Computed values

Q: What does strained cells' stresses (r2SCAN+rVV10) give for ordered Mg$_{0.5}$Cd$_{0.5}$Sb$_2$ (C2)?
A: The longitudinal modulus used as AMSET input is 56 GPa.